r²SCAN + spin-orbit coupling predicts that conduction-band electrons in chalcopyrite AlGaAs2 (I-42d) has a Seebeck coefficient at 300 K (doping 1e+18 per cm³) of -514 μV/K, a Seebeck coefficient at 300 K (doping 1e+19 per cm³) of -319 μV/K, a Seebeck coefficient at 300 K (doping 1e+20 per cm³) of -148 μV/K and a Seebeck coefficient at 300 K (doping 1e+21 per cm³) of -51 μV/K. r²SCAN + spin-orbit coupling gives valence-band holes in Ga4Ba3O9 (P-1) (remark: The holes are so heavy that they may hop rather than move in bands, which the calculation assumes) a Seebeck coefficient at 300 K (doping 1e+18 per cm³) of 724 μV/K, a Seebeck coefficient at 300 K (doping 1e+19 per cm³) of 525 μV/K, a Seebeck coefficient at 300 K (doping 1e+20 per cm³) of 327 μV/K and a Seebeck coefficient at 300 K (doping 1e+21 per cm³) of 133 μV/K. HSE06 + spin-orbit coupling predicts that holes in CaLu2O4 (Fd-3m) has a Seebeck coefficient at 300 K (doping 1e+18 per cm³) of 760 μV/K, a Seebeck coefficient at 300 K (doping 1e+19 per cm³) of 562 μV/K and a Seebeck coefficient at 300 K (doping 1e+20 per cm³) of 365 μV/K. r²SCAN + spin-orbit coupling gives holes in Ba3W2O9 (R-3c) (remark: The holes are so heavy that they may hop rather than move in bands, which the calculation assumes) a Seebeck coefficient at 300 K (doping 1e+18 per cm³) of 680 μV/K, a Seebeck coefficient at 300 K (doping 1e+19 per cm³) of 481 μV/K, a Seebeck coefficient at 300 K (doping 1e+20 per cm³) of 284 μV/K and a Seebeck coefficient at 300 K (doping 1e+21 per cm³) of 95 μV/K. r²SCAN + spin-orbit coupling predicts that conduction-band electrons in InAuGeS3 (Cmcm) (remark: The undoped crystal's own electrons and holes change the coefficient by 10 μV/K or more up to 10¹⁸ per cm³ at 900 K, and the second set's often at heavier doping and lower temperature too. Those values hang on the gap, and on giving electrons and holes the same relaxation time. r2SCAN usually makes a gap too narrow. HSE06 gives these bands a gap of 1.23 eV) has a Seebeck coefficient at 300 K (doping 1e+18 per cm³) of -361 μV/K, a Seebeck coefficient at 300 K (doping 1e+19 per cm³) of -187 μV/K, a Seebeck coefficient at 300 K (doping 1e+20 per cm³) of -85 μV/K and a Seebeck coefficient at 300 K (doping 1e+21 per cm³) of -52 μV/K. r²SCAN + spin-orbit coupling gives holes in alpha-NaVO3 (C2/c) (remark: The holes are so heavy that they may hop rather than move in bands, which the calculation assumes) a Seebeck coefficient at 300 K (doping 1e+18 per cm³) of 746 μV/K, a Seebeck coefficient at 300 K (doping 1e+19 per cm³) of 547 μV/K, a Seebeck coefficient at 300 K (doping 1e+20 per cm³) of 350 μV/K and a Seebeck coefficient at 300 K (doping 1e+21 per cm³) of 160 μV/K. HSE06 + spin-orbit coupling predicts that conduction-band electrons in strontium thiogallate (SrGa2S4) (Cccm) has a Seebeck coefficient at 300 K (doping 1e+18 per cm³) of -401 μV/K, a Seebeck coefficient at 300 K (doping 1e+19 per cm³) of -212 μV/K, a Seebeck coefficient at 300 K (doping 1e+20 per cm³) of -94 μV/K and a Seebeck coefficient at 300 K (doping 1e+21 per cm³) of -27 μV/K. HSE06 + spin-orbit coupling predicts that holes in BaSr3Si2 (Pmc21) has a Seebeck coefficient at 300 K (doping 1e+18 per cm³) of 421 μV/K, a Seebeck coefficient at 300 K (doping 1e+19 per cm³) of 229 μV/K and a Seebeck coefficient at 300 K (doping 1e+20 per cm³) of 79 μV/K. r²SCAN + spin-orbit coupling gives conduction-band electrons in beryllium nitride (Be3N2) (Ia-3) a Seebeck coefficient at 300 K (doping 1e+18 per cm³) of -429 μV/K, a Seebeck coefficient at 300 K (doping 1e+19 per cm³) of -236 μV/K, a Seebeck coefficient at 300 K (doping 1e+20 per cm³) of -83 μV/K and a Seebeck coefficient at 300 K (doping 1e+21 per cm³) of -25 μV/K. HSE06 + spin-orbit coupling predicts that conduction-band electrons in AlGeP (P3m1) has a Seebeck coefficient at 300 K (doping 1e+18 per cm³) of -507 μV/K, a Seebeck coefficient at 300 K (doping 1e+19 per cm³) of -311 μV/K, a Seebeck coefficient at 300 K (doping 1e+20 per cm³) of -135 μV/K and a Seebeck coefficient at 300 K (doping 1e+21 per cm³) of -42 μV/K. r²SCAN + spin-orbit coupling gives conduction-band electrons in Sn2Cd2As3P (C2) (remark: The undoped crystal's own electrons and holes change the coefficient by 10 μV/K or more up to 10¹⁸ per cm³ at 600 K and up to 10¹⁸ at 900 K, and the second set's often at heavier doping and lower temperature too. Those values hang on the gap, and on giving electrons and holes the same relaxation time. r2SCAN usually makes a gap too narrow. HSE06 gives these bands a gap of 0.50 eV) a Seebeck coefficient at 300 K (doping 1e+18 per cm³) of -88 μV/K and a Seebeck coefficient at 300 K (doping 1e+19 per cm³) of -35 μV/K. HSE06 + spin-orbit coupling gives valence-band holes in Au3Y3Sb4 (I-43d) a Seebeck coefficient at 300 K (doping 1e+18 per cm³) of 609 μV/K, a Seebeck coefficient at 300 K (doping 1e+19 per cm³) of 412 μV/K, a Seebeck coefficient at 300 K (doping 1e+20 per cm³) of 224 μV/K and a Seebeck coefficient at 300 K (doping 1e+21 per cm³) of 82 μV/K. HSE06 + spin-orbit coupling predicts that electrons in ZrW2O8 (P213) has a Seebeck coefficient at 300 K (doping 1e+18 per cm³) of -730 μV/K, a Seebeck coefficient at 300 K (doping 1e+19 per cm³) of -531 μV/K, a Seebeck coefficient at 300 K (doping 1e+20 per cm³) of -333 μV/K and a Seebeck coefficient at 300 K (doping 1e+21 per cm³) of -130 μV/K. HSE06 + spin-orbit coupling predicts that valence-band holes in NpNa5O6 (C2/m) (remark: The holes are so heavy that they may hop rather than move in bands, which the calculation assumes) has a Seebeck coefficient at 300 K (doping 1e+18 per cm³) of 819 μV/K, a Seebeck coefficient at 300 K (doping 1e+19 per cm³) of 621 μV/K, a Seebeck coefficient at 300 K (doping 1e+20 per cm³) of 422 μV/K and a Seebeck coefficient at 300 K (doping 1e+21 per cm³) of 222 μV/K. r²SCAN + spin-orbit coupling predicts that conduction-band electrons in In2Te2Se (I41md) has a Seebeck coefficient at 300 K (doping 1e+18 per cm³) of -475 μV/K, a Seebeck coefficient at 300 K (doping 1e+19 per cm³) of -296 μV/K, a Seebeck coefficient at 300 K (doping 1e+20 per cm³) of -150 μV/K and a Seebeck coefficient at 300 K (doping 1e+21 per cm³) of -45 μV/K. r²SCAN + spin-orbit coupling predicts that holes in Ag2MgGeS4 (I-4) has a Seebeck coefficient at 300 K (doping 1e+18 per cm³) of 726 μV/K, a Seebeck coefficient at 300 K (doping 1e+19 per cm³) of 528 μV/K, a Seebeck coefficient at 300 K (doping 1e+20 per cm³) of 334 μV/K and a Seebeck coefficient at 300 K (doping 1e+21 per cm³) of 152 μV/K.